| crystal | space group | functional | N_3d(EF) of Sc in states/(eV·Sc atom) | N_5d(EF) of Pt in states/(eV·Pt atom) | N_4s(EF) of Ga in states/(eV·Ga atom) | N_4p(EF) of Ga in states/(eV·Ga atom) | N_3p(EF) of Si in states/(eV·Si atom) |
|---|---|---|---|---|---|---|---|
| ScPtGaSi | Cmc21 | r2SCAN meta-GGA | 0.51 | 0.14 | 0.024 | 0.13 | 0.13 |